DFT results

rhombohedral Rb2CoNp3O12 in R-3m by DFT-r2SCAN => unit cell volume (hexagonal axes, 54 atoms) 886.7 Å³
silicon by DFT-PBEsol => unit cell volume 160.3 Å³, number of atoms in the cell 8, volume per atom 20.04 Å³
orthorhombic TaMnIrNi in Pmmm by DFT-PBEsol => unit cell volume (Z = 1) 52.70 Å³
trigonal Ba2CaS3 in P-3m1 by DFT-r2SCAN => unit cell volume 177.6 Å³, number of formula units Z 1
trigonal LuCuNBr in P3m1 by DFT-PBE => unit cell volume 75.82 Å³, number of atoms in the cell 4
tetragonal Cs2GaF5 in P4/mmm by PBEsol+D3(BJ) => unit cell volume (8 atoms) 164.0 Å³, volume per atom 20.49 Å³
orthorhombic ZrTiSiGe in Pmm2 by DFT-r2SCAN => unit cell volume 68.58 Å³, number of formula units Z 1
PtS in P42/mmc by vdW-DF-cx => unit cell volume 73.92 Å³, number of formula units Z 2